Simulation summary

- Al4Au4Pd5 (No. 87): r2SCAN meta-GGA electronic density of states at the Fermi level N(E_F) 0.27 per eV per atom
- In5LiSe4S4 (No. 216): r2SCAN+rVV10 bulk modulus B 58 GPa
- InNi2Sc6 (No. 71), temperature: 300: Boltzmann equation in PET-MAD, on a structure that the potential relaxed and DFT didn't average phonon broadening relative to mode frequency at 300 K from the BTE with a machine-learning force field 2.11 %, coherence (tunnelling) conductivity normalised to total κ_L at 300 K (BTE, MLIP force constants) 15.14 %, fraction of the scattering of heat-carrying phonons arising from four-phonon (4ph) processes at 300 K in a Boltzmann transport calculation with a machine learning interatomic potential (MLIP) 9.4 %, phonon mean free path at 50% cumulative lattice thermal conductivity at 300 K (BTE, machine-learning potential) 17.7 nm
- AgCuPd2 (No. 123): r2SCAN meta-GGA formation energy -0.04 eV per atom